{"formula": "paraelectric NbLiO3", "xc": "SevenNet-0+D3(BJ) (machine-learned potential)", "volume of the unit cell (hexagonal axes, 30 atoms) [Å³]": 326.2}
{"formula": "HfCaTeO6", "sg": "P-31c", "xc": "r2SCAN", "volume of the unit cell [Å³]": 244.3, "number of formula units Z": 2, "volume per atom [Å³]": 13.57}
{"formula": "InCdSbS", "sg": "R3m", "xc": "r2SCAN+rVV10", "volume of the unit cell (hexagonal axes, 12 atoms) [Å³]": 359.8}
{"formula": "CdMg3O4", "sg": "P-4m2", "xc": "r2SCAN+rVV10", "volume of the unit cell (8 atoms) [Å³]": 102.1}
{"formula": "KLi2PS4", "sg": "I-42m", "xc": "PBEsol", "volume of the unit cell (16 atoms) [Å³]": 333.2}
{"formula": "VHfO4", "sg": "P21", "xc": "PBE", "volume of the unit cell [Å³]": 137.1, "number of atoms in the cell": 12}
{"formula": "ZrLuGe4", "sg": "Amm2", "xc": "r2SCAN", "volume of the unit cell [Å³]": 228.7, "number of formula units Z": 2}
{"formula": "Be2Pt3La", "sg": "P6/mmm", "xc": "r2SCAN", "volume of the unit cell [Å³]": 93.84, "number of atoms in the cell": 6}
{"formula": "PdPtSi2", "sg": "P4mm", "xc": "HSE06", "volume of the unit cell (4 atoms) [Å³]": 56.82}
{"formula": "Cd2Li2RbKO4", "sg": "Cm", "xc": "PBEsol", "volume of the unit cell [Å³]": 296.5, "number of formula units Z": 2}
{"formula": "MnSi", "sg": "P4/mmm", "xc": "r2SCAN", "volume of the unit cell [Å³]": 22.24, "number of formula units Z": 1, "volume per atom [Å³]": 11.12}
{"formula": "Ba2PF", "sg": "P4/nmm", "xc": "r2SCAN", "volume of the unit cell (8 atoms) [Å³]": 230.8}